First-principles data

- ordered Hg₀.₅Zn₀.₅O (I4̄2d): DFT (r2SCAN) interband contribution to ε2 at 3 eV 2.6, interband contribution to ε2 at 5 eV 1.4
- Rb₂TlRuCl₆ (I4/m): r²SCAN+rVV10 E_above_hull 41 meV atom⁻¹, cohesive energy 3.36 eV/atom, density 3.96 g/cm3, formation enthalpy with spin-orbit coupling -1.485 eV/atom
- TiV₂N₃ (R3̄m): DFT (r2SCAN) (remark: the magnetic order is undecided) magnetic moment 0.00 Bohr magnetons per atom
- IrNiSi (P4₂/mmc): GAM (remark: without LO-TO splitting) maximum zone-center phonon frequency (no LO-TO splitting) 450 cm^-1
- In₇Sn₂ (P3̄1m): DFT (LDA) near-Fermi-level density of states (DOS, window half-width ≈ 0.2 eV) 0.542 states/eV per atom
- TiPt₉Zn₂ (P4/mmm): DFT (r2SCAN) shortest Pt–Zn distance 2.72 Å, dNN(Pt–Pt) 2.74 Å, shortest Ti–Pt distance 2.74 Å
- hexagonal gallium(III) nitride, v_Ga–Ca_Ga center: hybrid DFT (HSE06) (remark: the host may rearrange around Ca_Ga–v_Ga(0); Ca_Ga–v_Ga can rearrange into a lower defect) complex binding energy (Fermi level in the middle of the gap, energy released on pairing) 0.79 eV, complex binding energy (neutral defects, energy released on pairing) 2.08 eV
- K2SnTe3O12 (R-3m): DFT (r2SCAN) mh (∥ ab) 5.1 m0, c-axis hole effective mass 2.3 m0
- pyr-iron trifluoride: r²SCAN+U (remark: without LO-TO splitting) maximum zone-center phonon frequency (no LO-TO splitting) 600 cm^-1
- W₂Ir₃Zn (P4/mmm): MACE-MPA-0 (machine-learned potential) (remark: without LO-TO splitting) maximum zone-center phonon frequency (no LO-TO splitting) 204 cm^-1
- CaYCuTeSe₂ (Cmcm): r²SCAN+rVV10 electron effective mass mn* (density of states) 1.1 m0, CB effective density of states at 300 K 3e+19 cm^-3, energy difference between the first and second conduction bands 0.19 eV, hole effective mass 0.55 m0, valence-band density-of-states effective mass 1.6 m0, effective DOS Nv (T = 300 K) 5e+19 cm^-3
- Cu2C3N3H3I2 (Cmc21), holes: r²SCAN+SOC (remark: The undoped crystal's own electrons and holes change the coefficient by 10 μV/K or more up to 10¹⁹ per cm³ at 900 K, and the second set's often at heavier doping and lower temperature too. Those values hang on the gap, and on giving electrons and holes the same relaxation time. r2SCAN usually makes a gap too narrow. HSE06 gives these bands a gap of 2.00 eV) (PF/τ)_max (300 K) 9.9 ×10¹⁰ W/(m K² s), (PF/τ)_max (600 K) 21 ×10¹⁰ W/(m K² s), (PF/τ)_max (900 K) 27 ×10¹⁰ W/(m K² s)